beta-Lu2Si2O7; r²SCAN, quasi-harmonic to first order, at constant pressure, with the electrons' part, if any; heat capacity at constant pressure at 300 K by r2SCAN: 188 J/(mol K)
cubic Pd2CuSn (No. 225); PBEsol+DMFT; electronic heat capacity coefficient γ: 3.352 mJ/(mol K²)